CaNi2Zn3 (P6/mmm) was studied in r²SCAN (remark: metallic, and in good metals electrons carry most of the heat), where its Wiedemann–Franz electronic thermal conductivity at 300 K equals 43 W m-1 K-1, its Pugh ratio (K/G) equals 2.41, its longitudinal elastic wave velocity (vl) equals 4.89 km/s, its S-wave velocity VS equals 2.53 km/s, its average sound speed v_avg equals 2.83 km/s, its TD equals 339 K and its minimum lattice thermal conductivity κ_min equals 0.89 W m-1 K-1.

CaNi2Si (R-3m) was studied in r²SCAN (remark: metallic, and in good metals electrons carry most of the heat), where its Wiedemann–Franz electronic thermal conductivity at 300 K equals 74 W m-1 K-1, its Pugh ratio (K/G) equals 2.19, its longitudinal elastic wave velocity (vl) equals 5.65 km/s, its S-wave velocity VS equals 3.01 km/s, its average sound speed v_avg equals 3.36 km/s, its TD equals 390 K and its minimum lattice thermal conductivity κ_min equals 0.99 W m-1 K-1.